DFT results

HSE06@PBE gives NaInSe2 (R-3m) ((0001) plane strained biaxially by -2.4%) a computed band gap of 1.7 eV.
PBEsol predicts that Zr2PPo (R-3m) has an average volume per atom of 22 Å3/atom.
HSEsol gives RbLuHfO4 (Pbcm) an average volume per atom of 18 Å3/atom.
PBE gives YMgCu4 (F-43m) a G of 44.4 GPa and a Young modulus of 115 GPa.
r2SCAN gives NaCuFe2S4 (P1) an average volume per atom of 22 Å3/atom.
r²SCAN+rVV10 predicts that CsTlPo2 (I4/mcm) has a G of 8.3 GPa and a Young modulus of 21.4 GPa.
r2SCAN predicts that LiAg2Al (Fm-3m) has a formation energy from the elements of -0.2 eV atom⁻¹.
r2SCAN predicts that MoBeSi (P4/nmm) has a mass density of 5.68 g/cc, a cohesive energy of 4.52 eV atom⁻¹ and a N(EF) of 0.595 per eV per atom.
PBEsol predicts that a neutral barium vacancy defect (Vac_Ba) in Ba2TiTaO6 (P4/mmm) (periodic cell with 30 atoms) has an avg. 1NN radial relaxation around the defect (+ outward, − inward) of 0.038 Å and a maximum atomic displacement in the host lattice of 0.170 Å.
r²SCAN+rVV10 gives Ag2ZnCl6 (C222) an average volume per atom of 23 Å3/atom.
r2SCAN predicts that NbP2 (C2/m) has an average volume per atom of 16 Å3/atom.
RPBE gives tetragonal diplatinum silicide (external pressure of 6 GPa) a computed band gap of 0.0 eV.
r2SCAN predicts that CeIr3B2 (P6/mmm) has a G of 125 GPa and a Young modulus of 323 GPa.
r2SCAN predicts that Ba5Te3I4 (C2/m) has a mass density of 4.14 g/cc, an energy above the convex hull of competing phases of 60 meV/atom and a cohesive energy of 3.88 eV atom⁻¹.
PBEsol gives GaBPSb (P3m1) ((0001) plane strained biaxially by +2%) a minimum optical phonon frequency ω_min at the Γ point (imaginary modes negative) of 71.83 1/cm, a κl,avg (300 K) of 57.88 W/m·K, a lattice thermal conductivity perpendicular to the c axis at room temperature of 62.74 W/m·K, a lattice thermal conductivity in the c direction at room temperature of 48.15 W/m·K and a κl,avg (300 K, no isotope scattering) of 60.78 W/m·K.
LDA predicts that tantalum diarsenide (C2/m) has an average volume per atom of 17 Å3/atom.